First-principles data

## GaAlBi2 (R3m)
PET-OMat-S (machine-learned potential) results
volume of the unit cell (hexagonal axes): 405.2 Å³
number of formula units Z: 3